First-principles data

compound; symmetry; system; functional; direction-averaged n(0)
AuAsO2; P21/m, #11; (001) biaxial strain, ε = -0.8%; r²SCAN; 2.506
ScVO4; Cmcm; -; PBEsol; 2.123